Computed values

MEAM (force field) run on 15R-SiC finished: cell volume (hexagonal axes, Z = 15) = 310.6 Å³
r2SCANh run on Ga5Al5Sb8As2 (space group P2) finished: unit-cell volume (20 atoms) = 551.6 Å³
DFT-PBEsol run on BaGe2Te3 (space group P-3m1) finished: conventional cell volume (6 atoms) = 184.2 Å³, volume per atom = 30.69 Å³
DFT-r2SCAN run on Mg3Rh7P4 (space group C2/m) finished: cell volume = 404.9 Å³, number of formula units Z = 2, volume per atom = 14.46 Å³
PET-OMat-S (machine-learned potential) run on HfTi2C2 (space group P3m1) finished: unit cell volume = 134.3 Å³, number of atoms in the cell = 10
r2SCAN+rVV10 run on UOF2 (space group P63/mmc) finished: unit cell volume (8 atoms) = 97.68 Å³, volume per atom = 12.21 Å³
PET-OMat-S (machine-learned potential) run on cubic perovskite SrCoO3 finished: volume of the conventional unit cell = 57.60 Å³, number of formula units Z = 1
DFT-PBEsol run on Mn6Pt2PdNi (space group P4mm) (remark: doubtful) finished: unit cell volume (10 atoms) = 131.0 Å³
WC run on CaLuZn (space group I4mm) finished: volume of the unit cell = 151.7 Å³, number of formula units Z = 2, volume per atom = 25.28 Å³
DFT-PBEsol run on Ba2SrIrO6 (space group Fm-3m) (remark: not the ground state) finished: cell volume (40 atoms) = 619.6 Å³
PBE+U run on Cs2KCrF6 (space group Fm-3m) finished: cell volume = 773.6 Å³, number of formula units Z = 4
r2SCAN+rVV10 run on Sn2GeSe3 (space group P3m1) finished: unit cell volume (Z = 1) = 153.7 Å³